Calculated properties

Formula & Symmetry & Case & measured & Method & Remark & Result \\
\hline
Sc14ZrTi & Amm2 & - & - & DFT-r2SCAN & - & energy above the hull (EAH) 25 meV atom⁻¹; E_coh 4.15 eV/atom; DOS at the Fermi level 0.88 per eV per atom; bare linear specific-heat coefficient γb 33.3 mJ/(mol K²); density 3.28 g/cm3 \\
ZnNi4Mn3 & R-3m & - & - & DFT-r2SCAN & - & energy above the hull (EAH) 4 meV atom⁻¹; E_coh 4.00 eV/atom; DOS at the Fermi level 0.35 per eV per atom; bare linear specific-heat coefficient γb 6.48 mJ/(mol K²); density 7.92 g/cm3 \\
MoTi2S4Se2 & P-6m2 & - & - & PBEsol+DMFT & - & Sommerfeld coefficient 3.897 mJ/(mol K²) \\
Ta3KO8 & P2_1/c & - & - & r2SCAN, harmonic, at constant volume & - & lattice specific heat at 298 K in the harmonic approximation (r2SCAN) 227 J/(mol K) \\
Nb2C & P-3m1 & - & NbC0.5 (alloy, orthorhombic): Sommerfeld coefficient 0.839 mJ/(mol K²) & r2SCAN with the coupling to phonons & - & r2SCAN electronic specific heat coefficient γ, including any spin-orbit correction 2.06 mJ/(mol K²) \\
PtPd2Y3 & P2_1/m & - & - & DFT-r2SCAN & - & energy above the hull (EAH) 0.0 meV atom⁻¹; E_coh 5.45 eV/atom; DOS at the Fermi level 0.60 per eV per atom; bare linear specific-heat coefficient γb 8.52 mJ/(mol K²); density 8.42 g/cm3; formation energy per atom including spin-orbit coupling -1.061 eV/atom \\
MnHf5Sb2 (1 0 1) & I4/mcm & slab thickness = 4.9 Å & - & PBEsol+DMFT & - & Sommerfeld coefficient 14.896 mJ/(mol K²) \\
Zn3BeTe4 & Pmn21 & - & - & r2SCAN+rVV10, harmonic & - & high-to-low edge ratio of the lowest-lying vibrational band gap at the r2SCAN level (1 if no gap opens) 1.16; phonon zero-point energy computed with the r2SCAN functional 30.4 meV atom⁻¹; lattice vibrational entropy (r2SCAN, T = 298 K) 296.8 J/(mol K) \\
FeCo3 & P4/mmm & - & - & DFT-r2SCAN & - & specific heat capacity at 300 K 0.403 kJ/(kg K); electronic heat capacity 2.0 J/(mol K) \\
Au2CoZr5 & Pbam & - & - & DFT-r2SCAN & - & energy above the hull (EAH) 62 meV atom⁻¹; E_coh 5.36 eV/atom; DOS at the Fermi level 0.93 per eV per atom; bare linear specific-heat coefficient γb 17.44 mJ/(mol K²); density 9.28 g/cm3; formation energy per atom including spin-orbit coupling -0.394 eV/atom \\
Sr2NiRhCu6 & R-3 & - & - & DFT-r2SCAN & - & energy above the hull (EAH) 112 meV atom⁻¹; E_coh 3.70 eV/atom; DOS at the Fermi level 0.50 per eV per atom; bare linear specific-heat coefficient γb 11.7 mJ/(mol K²); density 6.77 g/cm3 \\
TiNb3Ga2C2 & P3m1 & - & - & DFT-r2SCAN & - & energy above the hull (EAH) 0.0 meV atom⁻¹; E_coh 6.29 eV/atom; DOS at the Fermi level 0.36 per eV per atom; bare linear specific-heat coefficient γb 6.80 mJ/(mol K²); density 7.16 g/cm3 \\
Au2SrF8 & I422 & - & - & r2SCAN, quasi-harmonic to first order, at constant pressure, with the electrons' part, if any & - & r2SCAN isobaric heat capacity at 300 K 236 J/(mol K) \\
CuCoBa2N & P4/mmm & keeping the Ba2CoAuN lattice & - & PBEsol+DMFT & - & Sommerfeld coefficient 31.530 mJ/(mol K²) \\
InVO5P & P-1 & - & - & r2SCAN+U & - & heat capacity Cv at 50 K 18.4 J/(mol K); heat capacity Cv at 100 K 52.8 J/(mol K); heat capacity Cv at 200 K 105.6 J/(mol K); heat capacity Cv at 298 K 136.8 J/(mol K); heat capacity Cv at 600 K 176.8 J/(mol K); heat capacity Cv at 1000 K 190.4 J/(mol K) \\
CoTa & Pm-3m & - & - & PBEsol+DMFT & not the ground state & Sommerfeld coefficient 15.676 mJ/(mol K²) \\